{"compound": "RbNiI3", "space_group": "P63/mmc, No. 194", "method": "r2SCAN+U+rVV10", "largest spin moment within a sphere [μB]": 1.53, "best other order less best altermagnet [meV per magnetic atom]": -5.6}
{"compound": "RuSb4", "space_group": "C2/c, No. 15", "method": "r2SCAN+rVV10", "reflectance (450 nm) [%]": 53, "reflectance (550 nm) [%]": 51, "reflectance (633 nm) [%]": 50, "reflectance (650 nm) [%]": 50}